formula; space group; functional; mean interband ε2 from 800 to 2500 nm
CoFeS4; P2/m; r²SCAN; 7.8